half-Heusler YPtSb (100)/cubic Xe (100) heterointerface by r2SCAN+rVV10 with HSE06 band edges => barrier height for holes going from YPtSb to Xe 4.74 eV, barrier height for electrons going from Xe to YPtSb -1.59 eV